Calculated properties

We ran r2SCAN+U on Cu2CoF9 [C2/m, no. 12] and found that its largest sphere-integrated spin magnetic moment is 3.02 μB.
We ran r2SCAN+U on Cu2NpIrO8 [Cmmm] and found that its largest sphere-integrated spin magnetic moment is 1.00 μB.
We ran r2SCAN on Fe2C2N3H3F5 [C2/c, no. 15] and found that its largest sphere-integrated spin magnetic moment is 3.79 μB, its mean spin splitting ⟨ΔE_s⟩ of the filled bands (topmost 1 eV) is 0.088 eV, its avg. spin splitting (CBM to CBM + 1 eV) is 0.027 eV, its largest transport spin polarization is 100 % and its E(best non-AM order) − E(best AM order) is 1.2 meV per magnetic atom.
When La3Co2Zn4 [C2/m, no. 12] is calculated with r2SCAN, the largest sphere-integrated spin magnetic moment is 1.57 μB.
When MnRhIrGa [F-43m] is calculated with r2SCAN, the largest sphere-integrated spin magnetic moment is 3.82 μB.
We ran r2SCAN on ZrRu3B2 [P6/mmm, no. 191] and found that its largest sphere-integrated spin magnetic moment is 0.15 μB.
When Mn4Cu2Ga2N [P4/mmm, no. 123] is calculated with r2SCAN, the largest sphere-integrated spin magnetic moment is 3.34 μB and the E(best non-AM order) − E(best AM order) is -7.3 meV per magnetic atom.
We ran r2SCAN on Y4NS2 [R-3m, no. 166] and found that its largest sphere-integrated spin magnetic moment is 0.20 μB.
When Ce3Al [P63/mmc] is calculated with r2SCAN, the largest sphere-integrated spin magnetic moment is 0.78 μB and the E(best non-AM order) − E(best AM order) is -27 meV per magnetic atom.
When EuZnSbF [P4/nmm, no. 129] is calculated with r2SCAN, the largest sphere-integrated spin magnetic moment is 6.75 μB.
When La2CuTiS5 [Cmc21] is calculated with r2SCAN, the largest sphere-integrated spin magnetic moment is 0.67 μB and the E(best non-AM order) − E(best AM order) is -31 meV per magnetic atom.
When LaCuF6 [R-3m] is calculated with r2SCAN, the largest sphere-integrated spin magnetic moment is 1.21 μB.
We ran r2SCAN on HfMn6Al6 [Imm2] and found that its largest sphere-integrated spin magnetic moment is 2.96 μB and its E(best non-AM order) − E(best AM order) is -56 meV per magnetic atom.
When ordered Ta0.5Nb0.5Mn2 [P-3m1, no. 164] is calculated with r2SCAN, the largest sphere-integrated spin magnetic moment is 2.88 μB.
When Sc2Mg3Co2 [Cmmm, no. 65] is calculated with r2SCAN, the largest sphere-integrated spin magnetic moment is 1.30 μB.
When Y5Mg3 [P4/mmm, no. 123] is calculated with r2SCAN, the largest sphere-integrated spin magnetic moment is 0.29 μB.
We ran r2SCAN+U+rVV10 on MgVCl4 [P2/m, no. 10] and found that its largest sphere-integrated spin magnetic moment is 2.48 μB.
When CaLa2Co2 [Cmmm, no. 65] is calculated with r2SCAN, the largest sphere-integrated spin magnetic moment is 1.58 μB.
We ran r2SCAN on Sc8Ni2Al [C2/m] and found that its largest sphere-integrated spin magnetic moment is 0.41 μB.
When UFe2B6 [Immm, no. 71] is calculated with r2SCAN, the largest sphere-integrated spin magnetic moment is 1.81 μB.
We ran r2SCAN on Mg2CoSn2 [C2/c, no. 15] and found that its largest sphere-integrated spin magnetic moment is 1.01 μB.
We ran r2SCAN+U+rVV10 on KVCl3 [P63/mmc, no. 194] and found that its largest sphere-integrated spin magnetic moment is 2.42 μB and its E(best non-AM order) − E(best AM order) is -0.8 meV per magnetic atom.
We ran r2SCAN+U on Sr3CuTa2O9 [C2/m, no. 12] and found that its largest sphere-integrated spin magnetic moment is 0.75 μB.
When La2AlVO6 [P21/c, no. 14] is calculated with r2SCAN+U, the largest sphere-integrated spin magnetic moment is 1.48 μB, the mean spin splitting ⟨ΔE_s⟩ of the filled bands (topmost 1 eV) is 0.005 eV, the avg. spin splitting (CBM to CBM + 1 eV) is 0.002 eV and the E(best non-AM order) − E(best AM order) is 2.4 meV per magnetic atom.